r2SCAN predicts that Dy5Mg24 (space group I-43m) has a volume of the unit cell (Z = 2) of 1415 Å³ and a volume per atom of 24.40 Å³.

r2SCAN gives Th2Fe17 (space group R-3m) a volume of the unit cell (hexagonal axes, 57 atoms) of 804.8 Å³.

r2SCAN predicts that Ta2MoN3 (space group P-6m2) has a volume of the unit cell of 63.38 Å³ and a number of atoms in the cell of 6.

HSE06 predicts that CsKPb2O3 (space group C2) has a volume of the unit cell (Z = 4) of 707.5 Å³ and a volume per atom of 25.27 Å³.

r2SCAN predicts that rhombohedral KAsF6 (space group R-3) has a volume of the unit cell (hexagonal axes, 24 atoms) of 326.6 Å³ and a volume per atom of 13.61 Å³.

r²SCAN+rVV10 predicts that K2Cu3Se2Br (space group R-3m) has a volume of the unit cell (hexagonal axes, 24 atoms) of 656.6 Å³.

PBEsol predicts that LaZrSi (space group P4/nmm) has a volume of the unit cell (6 atoms) of 143.6 Å³ and a volume per atom of 23.93 Å³.

SevenNet-0 (machine-learned potential) predicts that TiSi3C4 (space group P3m1) has a volume of the unit cell of 88.49 Å³ and a number of atoms in the cell of 8.

PBEsol predicts that ScTi3N4 (space group Pm-3m) has a volume of the unit cell of 77.68 Å³ and a number of atoms in the cell of 8.

PBE gives Ta3S4 (space group C2/m) a volume of the unit cell of 245.1 Å³ and a number of formula units Z of 2.

HSE06 gives ZnTiGa2 (space group P4/mmm) a volume of the unit cell (Z = 1) of 60.08 Å³ and a volume per atom of 15.02 Å³.

WC predicts that Ba4BiAs (space group Cmcm) has a volume of the unit cell of 945.3 Å³ and a number of formula units Z of 4.